First-principles data

Calculations on Nb2IrGa3 (P63/mmc) with DFT (r2SCAN) yield a cell volume of 183.8 Å³, a number of formula units Z of 2 and a volume per atom of 15.32 Å³.
With hybrid DFT (HSE06), we obtain for Zn₄Pt₂GaSi (P6̄m2) a volume of the unit cell (Z = 1) of 123.8 Å³.
Calculations on Cd₂Sn₂AsP₃ (C2) with PET-OMat-S (machine-learned potential) yield a unit-cell volume of 432.1 Å³ and a number of formula units Z of 2.
Calculations on K₃In₂GaO₆ (C2/m) with DFT (r2SCAN) yield a unit cell volume of 328.0 Å³, a number of atoms in the cell of 24 and a volume per atom of 13.67 Å³.
Calculations on ScYN₂ (R3̄m) with DFT (r2SCAN) yield a unit cell volume (hexagonal axes) of 313.2 Å³ and a number of formula units Z of 6.
Calculations on CoRh₅Pt₆ (Immm) with DFT (r2SCAN) yield a volume of the unit cell (24 atoms) of 345.6 Å³.
Calculations on ZrTi₃N₃ (R3m) with DFT (r2SCAN) yield a cell volume V (hexagonal axes, Z = 3) of 242.3 Å³ and a volume per atom of 11.54 Å³.
With DFT (r2SCAN), we obtain for BaRuTeO₆ (P312) a cell volume V (Z = 1) of 138.7 Å³.
Calculations on Ni₄GaB (Immm) with DFT (r2SCAN) yield a cell volume of 245.5 Å³, a number of atoms in the cell of 24 and a volume per atom of 10.23 Å³.
Calculations on Ba₃PtN (Cmcm) with DFT (r2SCAN) yield a unit-cell volume of 1254 Å³ and a number of atoms in the cell of 40.
With DFT (PBEsol), we obtain for Cs₂RbRhO₆ (Fm3̄m) a volume of the conventional unit cell (40 atoms) of 746.4 Å³ and a volume per atom of 18.66 Å³.
With r2SCAN+rVV10, we obtain for BaCuAs (P63/mmc) a unit cell volume (Z = 2) of 148.2 Å³.